Computed values

compound	space group	case	functional	remark	result	lab value
Sr5InAl5	P-6m2	-	DFT-r2SCAN	-	4d-projected local density of states at the Fermi level per eV per strontium atom 0.50; 5s-projected local density of states at the Fermi level per eV per indium atom 0.011; 5p-projected local density of states at the Fermi level per eV per indium atom 1.59; 3p-projected local density of states at the Fermi level per eV per aluminum atom 0.35	-
Ba3Sc2WO9	P-3m1	-	DFT-HSE06	-	calculated direct gap Eg,dir 3.957 eV	-
Co4YLa	Pmmm, #47	-	DFT-r2SCAN	-	atomic volume 18.7 Å³/atom	-
Al3Ti5C	P63/mcm, #193	-	r2SCAN, for the best-conducting or the mean polarisation	above a zero of ε1 at 0.83 eV that is too damped to count	first plasmon energy Ep (best-conducting or mean polarisation) 16.44 eV	-
Pd2ThGe2	I4/mmm, #139	-	DFT-r2SCAN	-	compression modulus 139 GPa	-
AgRbSe4	P212121, #19	substitutional Cl impurity at the Se site (Cl_Se), Wyck. 4a, frac. coords. 0.19 0.86 0.1	DD-RSH-CAM	-	(+/0) thermodynamic transition level above the valence band edge 0.65 eV; (+/0) thermodynamic transition level below the conduction band edge 1.65 eV; (0/−) thermodynamic transition level above the valence band edge 1.10 eV; (0/−) thermodynamic transition level below the conduction band edge 1.20 eV	-
AlCs9O4	I4/mcm, #140	-	r2SCAN+rVV10	-	principal EFG component Vzz at the Al site -0.30 ×10²¹ V/m²; EFG asymmetry parameter η at the Al site 0.00; magnitude of the Al quadrupole coupling constant 1.08 MHz; frequency of the uppermost Al NQR line 0.323 MHz; principal EFG component Vzz at the O site 0.92 ×10²¹ V/m²; EFG asymmetry parameter η at the O site 0.82	-
fluorite-type PtIn2(111) grown on tetragonal FePt(101)	-	-	r2SCAN+rVV10	-	ideal work of separation (W_sep) 2.37 J/m2; shortest interatomic distance across the interface 2.71 Å; work function of the film minus that of the substrate -0.643 eV	-
AuCu2Pd5	I4/mmm, #139	-	DFT-r2SCAN	-	atomic volume 14.4 Å³/atom	-
CdCu2SiSSe3	Cm, #8	uniaxial [100] strain of -1.6%	DFT-HSE06	-	unit cell dimension a 7.883 Å; b 8.055 Å; lattice constant c 6.714 Å; volumetric mass density 5.125 g cm⁻³; mean nearest-neighbor separation 2.293 Å; shortest bond length from Cd to its first coordination sphere 2.569 Å	-
NbZrSi	I4/mmm, #139	-	DFT-r2SCAN	-	g(EF) 0.45 per eV per atom	-
RuCa6Sb2	P-62m, #189	-	r2SCAN+rVV10	-	3d-projected local density of states at the Fermi level per eV per calcium atom 0.23; 4d-projected local density of states at the Fermi level per eV per ruthenium atom 0.16; 5s-projected local density of states at the Fermi level per eV per antimony atom 0.011; 5p-projected local density of states at the Fermi level per eV per antimony atom 0.18	-
ScAgBaS3	Pnma, #62	Ba-on-Ag antisite (Ba_Ag), growth conditions giving the lowest defect formation energy	r2SCAN with HSE06 band edges	-	charge-state +1 formation energy (EF at the VB maximum) 2.78 eV; charge-state 0 formation energy (EF at the VB maximum) 4.62 eV	-
InLa3Li3Si2	P-62m, #189	-	DFT-r2SCAN	-	ħω_p 2.09 eV; root mean square (RMS) electron velocity on the Fermi surface 3.75 ×10⁵ m/s; ρλ 49.0 ×10⁻¹⁶ Ω m²; minimum plasma frequency 1.32 eV; largest intraband plasma frequency 3.11 eV; ρλ along the most favorable axis 27.1 ×10⁻¹⁶ Ω m²	-
Al2Si2O7	C2/m, #12	Al-on-Si antisite (Al_Si), growth conditions giving the lowest defect formation energy	r2SCAN with HSE06 band edges	The perfect crystal gains by a distortion that a defect or a carrier set off in another calculation, so it is probably unstable at 0 K, and these numbers are for the undistorted form	formation energy with the Fermi level at midgap -0.16 eV	-
Sn3Ge4C	P3m1	+2% uniaxial strain along [0001]	DFT-HSE06	-	atomic volume 24.3 Å³/atom	-
zinc indium selenide (ZnIn2Se4)	P-42m, #111	T = 600 K	r2SCAN+rVV10	-	median phonon mean free path for heat conduction 30 nm; κ-weighted median phonon speed 1.8 km/s; median τph (heat carriers) 14 ps	-
PtTbC2	Amm2, #38	-	SevenNet-0 (machine-learned potential)	-	E_f -0.35 eV per atom	-
cerium hexaboride (CeB6)	Pm-3m, #221	-	DFT-r2SCAN	-	E_f -0.58 eV per atom	formation enthalpy = -351.46 kJ/mol, or -0.52038 eV/atom (298 K)
ZnMnSr2O2SeS	P3m1, #156	-	Hartree-Fock	-	magnetic moment per atom 0.62 μB per atom	-
BaMoO4	I41/amd	electrons	HSE06 with spin–orbit coupling	-	300 K Seebeck coefficient when doped to 1e+18 carriers per cubic centimeter -501 μV/K; 300 K Seebeck coefficient when doped to 1e+19 carriers per cubic centimeter -305 μV/K; 300 K Seebeck coefficient when doped to 1e+20 carriers per cubic centimeter -130 μV/K; 300 K Seebeck coefficient when doped to 1e+21 carriers per cubic centimeter -33 μV/K	-
PuNa3Br6	R3, #146	-	r2SCAN+rVV10	-	site-projected magnetic moment of Pu 4.80 Bohr magnetons	-
WTa5	C2/m, #12	-	DFT-r2SCAN	-	density of states at the Fermi level with spin-orbit coupling 1.06 per eV per atom; SOC-corrected cohesive energy 7.56 eV per atom	-
CuPd2Mg6	P-3m1, #164	-	DFT (LDA)	-	electronic density of states near the Fermi level (within about 0.4 eV) 0.330 states/eV per atom	-